PBEsol gives rhombohedral ScGaN₂ (R3̄m, No. 166) a cell volume (hexagonal axes) of 123.6 Å³ and a number of formula units Z of 3.
Stillinger-Weber (force field) predicts that Cd3HgSe3Te (Cm) has a cell volume of 467.3 Å³ and a number of formula units Z of 2.
r2SCAN+D3(BJ) predicts that monoclinic Na₂YAsO₄ (P2/m, No. 10) has a cell volume of 101.8 Å³, a number of formula units Z of 1 and a volume per atom of 12.73 Å³.
PET-OMat-S (machine-learned potential) predicts that rhombohedral Zn₅S₃SeTe (R3m, No. 160) has a cell volume (hexagonal axes) of 679.3 Å³ and a number of formula units Z of 3.
GAM gives tetragonal NbIr₃AlSi (I4/mmm, No. 139) a cell volume of 335.4 Å³ and a number of atoms in the cell of 24.
SevenNet-l3i5 (machine-learned potential) gives cubic Sc₂PtPd (Fm3̄m, No. 225) a cell volume (Z = 4) of 289.8 Å³.
PET-MAD-S 1.6 (machine-learned potential) gives monoclinic Zr₃MoHf₂Ta₂C₄N₄ (C2/m, No. 12) a cell volume (32 atoms) of 376.0 Å³.
PBE predicts that cubic TiCo₂Hg (Fm3̄m, No. 225) has a cell volume of 223.3 Å³ and a number of formula units Z of 4.
PBEsol predicts that NbHfCN (P4/mmm) has a cell volume of 44.95 Å³, a number of atoms in the cell of 4 and a volume per atom of 11.24 Å³.
GFN1-xTB (tight binding) predicts that trigonal SiGe (P3m1, No. 156) has a cell volume of 184.8 Å³, a number of formula units Z of 4 and a volume per atom of 23.10 Å³.
OFR2 predicts that monoclinic indium orthoniobate has a cell volume (12 atoms) of 144.7 Å³.
r2SCAN gives tetragonal SmPaO₄ (P4/mmm, No. 123) a cell volume (6 atoms) of 80.04 Å³.